First-principles data

crystal & symmetry & method & remark & energy of mixing from Sc4Se3Te3 and Sc4Se3S3 in the R-3m structure [meV/atom] \\
\hline
Sc$_8$Se$_6$TeS$_5$ & #10 & vdW-DF-cx & doubtful: it includes the strain energy of another functional's geometry & 23.12 \\